Computed values

Calculations on Al$_6$AuCa (#123) with DFT-HSE06 yield a bulk modulus K of 78 GPa.

Calculations on MgPtTiZn (#216) with DFT-r2SCAN yield a bulk modulus K of 140 GPa.